Calculated properties

* C₁₈H₁₀F₈N₂O₂ [C2/c, #15]: r²SCAN+rVV10 mean Bader charge (C) 0.53 e, mean Bader charge (H) 0.08 e, mean Bader charge (O) -1.23 e, mean Bader charge (N) -1.28 e, mean Bader charge (F) -0.67 e